First-principles data

- SnHfO₄ (#65): CHGNet 0.3.0 (machine-learned potential) unit cell volume 152.1 Å³, number of formula units Z 2
- Co₂NiSn₆ (#164): SevenNet-0 (machine-learned potential) unit cell volume 183.6 Å³, number of formula units Z 1
- SrIn2Se4 (Cccm): r2SCAN+rVV10 unit cell volume (Z = 4) 812.6 Å³
- Co2PdPtNi8 (C2/m): r2SCAN meta-GGA unit cell volume (Z = 2) 275.0 Å³, volume per atom 11.46 Å³